When monoclinic Cu2F3 (#15) is calculated with hybrid DFT (HSE06), the calculated bandgap energy is 0.00 eV.